NaLuCl4 (Pbcn) / r²SCAN+rVV10 / hole mass along the a-axis 7.8 m0 / hole effective mass along [001] 9.1 m0 / b-axis hole effective mass 15 m0
rhombohedral intermetallic BaCu₂Ni (R3m, no. 160), on the lattice of BaIr2Ni / HSE06 / theoretical band gap Eg 0.00 eV
hexagonal intermetallic PdAg₃ (P6₃/mmc, no. 194) / PBEsol / DOS within ~0.2 eV of EF 0.279 states/eV per atom / energy relative to the Pm-3m phase 6.49 meV/atom
orthorhombic K₉BiP₄S₁₆ (P2₁2₁2, no. 18) / r²SCAN shifted to the HSE06 gap with spin–orbit coupling / n (E ∥ a, λ = 589 nm) 2.24 / refractive index for 589 nm light polarised parallel to the b-axis 2.39 / nc(589 nm) 2.29
YAgF4 (I41/amd) / r²SCAN / mean atomic volume 14.1 Å^3/atom
Sc2Pd3Cu2 (C2/m) / r²SCAN / interband contribution to ε2 at 0.5 eV 54 / interband contribution to ε2 at 0.75 eV 41 / interband contribution to ε2 at 1 eV 29 / interband contribution to ε2 at 1.25 eV 20 / interband contribution to ε2 at 1.5 eV 18 / interband contribution to ε2 at 2 eV 15
trigonal intermetallic Ni₃CuAl₂ (P3m1, no. 156) / WC / DOS within ~0.2 eV of EF 0.913 states/eV per atom / spin polarization near EF -25.86 % / largest local magnetic moment (spin contribution) 0.316 μ_B
chalcopyrite AgAlS₂, (101) surface plane, top layer Ag, then S, from the bulk band edges / HSE06 / valence band maximum below the vacuum level 6.56 eV
HfMnCoPt (Pmmm) / GAM (remark: doubtful: it includes the strain energy of another functional's geometry) / ΔEf -0.38 eV/atom
trigonal strontium calcium gold antimonide (SrCaAu₂Sb₂) (P-3m1, no. 164) / r²SCAN+rVV10 / N(EF) with SOC 0.03 per eV per atom
tetragonal intermetallic Ti₅PtZn₂ (I4/mmm, no. 139) / r²SCAN / electron occupation of the 3d subshell per titanium atom 3.0 / occupied Ti 3d band centre relative to EF -1.47 eV / electron occupation of the 5d subshell per platinum atom 8.9 / occupied Pt 5d band centre relative to EF -3.94 eV / electron occupation of the 3d subshell per zinc atom 9.9 / occupied Zn 3d band centre relative to EF -7.25 eV
orthorhombic K₂Mn₂(P₂O₇)F₂ (Pbcn, no. 60) / r²SCAN+U / ΔEf -2.64 eV/atom
rhombohedral cesium copper zirconium fluoride (Cs₂Cu₃ZrF₁₂) (R-3m, no. 166) / r²SCAN / net magnetization 0.06 μB per atom
Hf5Ir3 (P63/mcm) / r²SCAN / unscreened Drude plasma energy 2.46 eV / unscreened plasma energy (minimum over polarisation directions) 1.90 eV / energy of the lowest-lying plasmon 15.32 eV / fraction of incident sunlight absorbed by an opaque specimen 43 % / luminous transmittance of a 10 nm thick film 20 % / width of the photon-energy range with hyperbolic dispersion 0.00 eV
rhombohedral Li₁₆Ta₂ON₈ (R-3, no. 148), (0001) surface plane, top layer 3 Li, then 3 N, from the bulk band edges / r²SCAN / conduction band minimum below the vacuum level -0.44 eV
monoclinic silver cadmium aluminum selenide (AgCd₂AlSe₄) (Cm, no. 8) / TASK (remark: doubtful) / orientationally averaged effective hole mass (harmonic average) 0.702 m0